Simulation summary

r²SCAN gives CdAg2SnTe4 (I-42m) a cell volume V (Z = 2) of 543.4 Å³.

PBEsol predicts that CaAgO2 (C2/m, #12) has a unit cell volume (Z = 4) of 210.2 Å³ and a volume per atom of 13.14 Å³.

PBE+D3(BJ) gives SnO (Pmn21, #31) a conventional cell volume of 74.02 Å³ and a number of atoms in the cell of 4.

MACE-MPA-0 (machine-learned potential) predicts that Ta3TiC2 (P-3m1, #164) has a cell volume of 163.8 Å³ and a number of formula units Z of 2.

HSE06 predicts that BaSrW2O8 (I-4m2) has a unit cell volume of 438.1 Å³, a number of formula units Z of 2 and a volume per atom of 18.25 Å³.

r²SCAN predicts that LiMgPO4 (Pnma, #62) has a unit-cell volume (Z = 4) of 278.9 Å³.

BEEF-vdW gives Zr2GaP (Cmcm, #63) a unit cell volume (Z = 4) of 305.6 Å³.

r²SCAN+U gives SrUMoO6 (C2/c, #15) a volume of the conventional unit cell (Z = 4) of 555.8 Å³ and a volume per atom of 15.44 Å³.

PBE gives cubic CaSnO3 a unit cell volume of 67.82 Å³ and a number of formula units Z of 1.

PBEsol gives TiCu (P-6m2) a unit cell volume of 27.63 Å³, a number of formula units Z of 1 and a volume per atom of 13.82 Å³.

PBEsol gives beta-CsCl a conventional cell volume of 328.6 Å³ and a number of atoms in the cell of 8.

PET-OMat-S (machine-learned potential) predicts that Ta4Zr (I4/m, #87) has a unit cell volume of 191.6 Å³, a number of formula units Z of 2 and a volume per atom of 19.16 Å³.

rVV10 predicts that marcasite-type CrSb2 has a conventional cell volume of 142.6 Å³, a number of formula units Z of 2 and a volume per atom of 23.76 Å³.

MACE-MPA-0 (machine-learned potential) predicts that LaCuGe (P63/mmc, #194) has a cell volume V of 135.4 Å³ and a number of atoms in the cell of 6.

SevenNet-0 (machine-learned potential) gives AlSn (P-6m2, #187) a conventional cell volume (2 atoms) of 50.46 Å³.

r²SCAN gives YMo2N5 (P21/c, #14) a conventional cell volume (32 atoms) of 489.6 Å³ and a volume per atom of 15.30 Å³.

r²SCAN+rVV10 gives monoclinic GeAs a unit cell volume of 564.0 Å³ and a number of formula units Z of 12.

EAM (force field) predicts that Ta2W2Mo (Cm, #8) has a unit-cell volume (10 atoms) of 165.8 Å³.

r²SCAN gives CaAgAs (P-62m, #189) a unit cell volume (Z = 3) of 192.9 Å³.

r²SCAN gives MgCd7O8 (P3m1, #156) a volume of the unit cell of 250.1 Å³ and a number of formula units Z of 1.

PBE gives Sn3Sb4 (P63/m) a conventional cell volume (Z = 2) of 560.4 Å³.

r²SCAN gives LaPt2BeSi (I4mm, #107) a cell volume of 174.9 Å³, a number of formula units Z of 2 and a volume per atom of 17.49 Å³.

LDA predicts that Sc2AlIn3N6 (C2/m) has a volume of the unit cell (Z = 2) of 266.5 Å³.

r²SCAN predicts that K2CeAs2O6 (P-3m1, #164) has a unit-cell volume of 211.9 Å³ and a number of atoms in the cell of 11.

SCAN+rVV10 gives La2TiN2Se2 (I4/mmm, #139) a unit cell volume of 261.0 Å³ and a number of atoms in the cell of 14.

r²SCAN gives AuAlSe2 (I-42d, #122) a unit cell volume (Z = 4) of 386.6 Å³.

PBEsol predicts that Au2In2Sb (P-3m1, #164) has a cell volume V (5 atoms) of 117.5 Å³.

PET-OMAD-S (machine-learned potential) gives BaRh2Ga (R-3m, #166) a unit cell volume (hexagonal axes) of 272.8 Å³, a number of formula units Z of 3 and a volume per atom of 22.73 Å³.

PET-MAD-S 1.6 (machine-learned potential) gives Ta4VMo (P4/mmm, #123) a unit cell volume (6 atoms) of 102.0 Å³.

HSE06 gives RbInBr2 (C2/c, #15) (remark: doubtful: it relaxed to a cell whose proportions differ from the given one's by over 8%) a cell volume V of 651.8 Å³ and a number of atoms in the cell of 16.

r²SCAN+D3(BJ) predicts that Ti4S2Se5Te (P3m1, #156) has a conventional cell volume of 260.9 Å³ and a number of formula units Z of 1.

PET-OMAD-S (machine-learned potential) gives TiWGeSi3 (P4mm) a volume of the unit cell (6 atoms) of 84.07 Å³.